Simulation summary

## CaMg2Bi2 (P-3m1)
r2SCAN+rVV10 results
elastic stiffness constant C11: 78.5 GPa
elastic stiffness constant C12: 26.6 GPa
elastic stiffness constant C13: 20.6 GPa
elastic stiffness constant C33: 69.7 GPa
elastic stiffness constant C44: 28.3 GPa
elastic stiffness constant C14: 3.9 GPa

## (011̄2) chromium trifluoride surface (R3̄c), outermost layer half a layer of F, subsurface F and Cr
r2SCAN+U results
outward shift δz of outer F atoms with respect to mid-slab: -0.06 Å

## AuCuGe (P4/nmm)
r2SCAN meta-GGA results
interband ε_2 at 0.5 eV: 73
interband ε_2 at 0.75 eV: 28
interband ε_2 at 1 eV: 18
interband ε_2 at 1.25 eV: 31
interband ε_2 at 1.5 eV: 29
interband ε_2 at 2 eV: 25

## Al₂LaGe₂ (P3̄m1)
r2SCAN meta-GGA results
reflectivity for light of wavelength 450 nm: 50 %
reflectivity for light of wavelength 550 nm: 45 %
reflectivity for light of wavelength 633 nm: 43 %
reflectivity for light of wavelength 650 nm: 43 %

## Mg₂BaAs₂ (Fddd)
r2SCAN0 results
calculated minimum direct band gap: 2.313 eV

## LiNa₂PSe₄ (I4̄)
DFT (PBEsol) results
lowest ω_opt(Γ) (< 0 if imaginary): 34.84 1/cm

## Ba6NiAu3 (P21/c)
r2SCAN meta-GGA results
average Ba Bader charge: 1.03 e
average Ni Bader charge: -1.52 e
average Au Bader charge: -1.55 e

## ordered In₀.₂₅Ga₀.₇₅P₀.₇₅As₀.₂₅ (Amm2), -0.5% uniaxial strain along [001]
r2SCAN meta-GGA results
calculated minimum direct band gap: 1.345 eV

## Rh₃MnTi₂ (Cmmm)
r2SCAN+SOC results
spin magnetisation: 0.60 T

## silicon dioxide (I4̄3m)
r2SCAN meta-GGA results
mass density: 1.78 g/cm^3
energy above the convex hull of competing phases: 16 meV per atom
crystal binding energy relative to isolated atoms: 6.46 eV/atom
measured: SiO2 (phase not stated): density 2.65 g/cm³ (crystalline), cohesive energy 1864.9 kJ/mol (enthalpy of atomisation at 298 K)

## Sr2Pd5As3 (Ibam)
r2SCAN meta-GGA results
⟨V_Bader⟩(Sr): 18.2 Å³
⟨V_Bader⟩(Pd): 20.4 Å³
⟨V_Bader⟩(As): 20.5 Å³

## Mo₄Y₂O₁₅ (P2₁/c), vacant O site (Va_{O}), site 4e at 0.28 0.65 0.08
r2SCAN with HSE06 band edges results
remark: further charges may be stable
ZPL for capture of a valence-band hole (initial charge state +1): 2.85 eV
reorganization energy for hole capture by the q = +1 defect: 1.01 eV
average phonon energy for hole capture in charge state +1: 87 meV
lower bound on the Huang–Rhys factor S for hole capture in charge state +1: 11.6
crossing-point barrier for nonradiative multiphonon hole capture by the center in charge state +1: 0.84 eV
luminescence peak if a centre of charge +1 captures a hole radiatively: 1.84 eV